O24 P6 Ti4 V1 (R$\bar{3}$, No. 148) by r2SCAN+U shifted to the HSE06 gap => refractive index for 589 nm light polarised normal to the c axis 1.92, RI at 589 nm (along c) 2.09
S3 Sc2 (R$\bar{3}$, No. 148), at T = 300 K by r²SCAN => a-axis lattice thermal conductivity 6.5 W m⁻¹ K⁻¹, b-axis lattice thermal conductivity 6.5 W m⁻¹ K⁻¹, κ$_{lat}$ (c axis) 4.3 W m⁻¹ K⁻¹
Ir1 Pt5 Rh6 (Immm, No. 71) by r²SCAN => DOS at the Fermi level (SOC included) 1.41 per eV per atom, cohesive energy E$_{c}$ including the spin-orbit interaction 5.34 eV/atom
Hf1 S2 (Fd$\bar{3}$m, No. 227) by r²SCAN => energy separation ΔE to the next valence band 0.00 eV
TbPS (Pnma) by r²SCAN => vib. free energy (50 K) 39 meV per atom, vib. free energy (100 K) 37 meV per atom, vib. free energy (200 K) 21 meV per atom, vib. free energy (298 K) -4 meV per atom, vib. free energy (600 K) -122 meV per atom, vib. free energy (1000 K) -337 meV per atom
Cr1 K1 O4 Rb1 (P2$_{1}$/m, No. 11) by r2SCAN with spin–orbit coupling => spin-splitting energy ΔE (VB) 0.00 meV, α (VB spin splitting) 0.00 eV Å, spin-splitting energy ΔE (CB) 0.00 meV, CB spin-splitting coefficient α 0.00 eV Å
YMgAgZn (F-43m) by r²SCAN (remark: metallic, and in good metals electrons carry most of the heat) => Pugh's ratio B/G 2.27, longitudinal speed of sound 4.33 km s⁻¹, transverse acoustic velocity 2.28 km s⁻¹, average sound speed v$_{avg}$ 2.55 km s⁻¹, Debye temperature θ$_{D}$ 279 K, κ$_{ph}$,min 0.66 W m⁻¹ K⁻¹
Mo2 Se8 Sn1 (P$\bar{3}$m1, No. 164) by rVV10 => lowest zone-centre optic mode frequency (negative when imaginary) -34.56 cm-1
Cr1 Nb1 S1 Se4 (P2$_{1}$/m, No. 11) by r2SCAN+rVV10 => chromium electric field gradient (V$_{zz}$) 1.83 ×10²¹ V/m², electric field gradient asymmetry η at the chromium nucleus 0.31, abs(C$_{Q}$) for Cr 6.65 MHz, highest zero-field quadrupole resonance frequency of the Cr nuclei 3.38 MHz, niobium electric field gradient (V$_{zz}$) 2.63 ×10²¹ V/m², electric field gradient asymmetry η at the niobium nucleus 0.31
ordered Ga$_{0.75}$Al$_{0.25}$P$_{0.25}$As$_{0.75}$ (R3m, No. 160), biaxially strained by -2.4% in the (11$\bar{2}$0) plane by HSE06 => lowest zone-centre optic mode frequency (negative when imaginary) 52.18 cm-1
AmWO4 (C2/c) by r2SCAN+U => atomic volume 13 Å^3/atom
Ag1 Sc1 Y2 (Imm2, No. 44) by r²SCAN => atomic volume 26 Å^3/atom
Li2HfF6 (P-31m), interstitial Hf by r2SCAN with HSE06 band edges => number of unpaired electrons per defect of charge +4 0.00, number of unpaired electrons per defect of charge +3 1, number of unpaired electrons per defect of charge +2 0.00, number of unpaired electrons per defect of charge +1 1, number of unpaired electrons per defect of charge 0 2, number of unpaired electrons per defect of charge -1 1
Si3Ge2Sn (I-4m2), at 2 GPa by r²SCAN => lowest zone-centre optic mode frequency (negative when imaginary) 67.86 cm-1, mean κ$_{lat}$ (T = 300 K) 30.42 W m⁻¹ K⁻¹, lattice thermal conductivity perpendicular to the c axis at 300 K 35.70 W m⁻¹ K⁻¹, average lattice thermal conductivity of the isotopically pure crystal at 300 K 33.98 W m⁻¹ K⁻¹
As6 Ca5 Sn2 (Pbam, No. 55) by r2SCAN+rVV10 => atomic volume 25 Å^3/atom
Ca1 F5 Mn1 (C2/c, No. 15) by r2SCAN+U => percentage change in lattice constant a for a volume change of 1% 0.28, per cent change in b-axis length for a unit-cell volume change of 1 per cent 0.26, percentage lattice strain Δc/c at 1% volume dilatation 0.44
Cu2 Se2 Sn1 Te2 Zn1 (Fmm2, No. 42) by HSE06 (remark: doubtful) => calculated E$_{g}$^dir 0.428 eV
Ru(11$\bar{2}$0)/1L-SnSe junction by r2SCAN+rVV10 (remark: the sheet didn't stay whole) => ideal work of separation (unrelaxed) 4.561 J/m^2, work function Φ of the contact 4.514 eV, vacuum level with the sheet relative to that without it 0.035 eV
ordered Hf$_{0.2}$Zr$_{0.8}$Zn (P4/mmm, No. 123), uniaxial strain ∥ [100]: +0.8% by PBEsol => atomic volume 18 Å^3/atom
Au3 Ti2 Zn3 (R3m, No. 160) by r²SCAN => L* 69, redness (a*) 5, CIELAB b* (+ yellow, − blue) -4, C* (CIELAB color) 6
Cd1 Cu2 Ge1 S2 Se2 (Fmm2, No. 42) by r²SCAN => electron density-of-states effective mass 0.11 m₀, effective density of states in the conduction band at 300 K 8.8e+17 cm^-3, energy separation between the two lowest conduction bands 1.56 eV, hole effective mass 0.92 m₀, hole DOS effective mass 1.5 m₀, effective valence band density of states (300 K) 4.8e+19 cm^-3
Au1 Ge3 Te4 (Amm2, No. 38) by r2SCAN+rVV10 => single-crystal elastic constant C44 8.8 GPa, single-crystal elastic constant C55 32.1 GPa, single-crystal elastic constant C66 20.5 GPa
CoBr2 (P-3m1) by HSE06+D3 (remark: D3 may have made this false; near a switch in D3) => elastic modulus C$_{44}$ 7.6 GPa
WS$_{2}$(0001) deposited on AgAlO$_{2}$(10$\bar{1}$0) by r2SCAN+rVV10 with HSE06 band edges => valence band offset ΔE$_{v}$ (positive if lower in AgAlO$_{2}$) 1.05 eV, conduction band offset ΔE$_{c}$ (positive if lower in AgAlO$_{2}$) -0.326 eV
Ru3RhCo3 (R3m) by vdW-DF2 => net magnetization 0.5 μB/atom
hexagonal FeGe, uniaxial strain ∥ [1$\bar{1}$00]: -3.6% by r²SCAN => lowest zone-centre optic mode frequency (negative when imaginary) 112.6 cm-1
Ge2 S1 Se2 Sn1 (Imm2, No. 44) by HSE06 => calculated E$_{g}$^dir 0.178 eV
Na1 Rh1 Se3 U1 (Cmcm, No. 63) by r²SCAN => E$_{form}$ -1.2 eV/atom
Nd2 Rb3 Te6 Tm1 (C2/m, No. 12) by r2SCAN+rVV10 => hole effective mass along the a axis 0.39 m₀, m$_{h}$* along b 0.39 m₀, out-of-plane hole effective mass (⊥ ab) 2.4 m₀
Cs1 F6 Ge1 Na1 (Pbcm, No. 57) by r²SCAN (remark: without LO-TO splitting) => highest Γ-point phonon frequency 623 cm-1
C$_{12}$H$_{12}$N$_{10}$NiO$_{4}$S$_{2}$ (P$\bar{1}$, No. 2) by r2SCAN+rVV10 => bulk elastic modulus 17 GPa
Cu1 La1 Pd1 Zn1 (R3m, No. 160) by HSE06 => lowest zone-centre optic mode frequency (negative when imaginary) 82.61 cm-1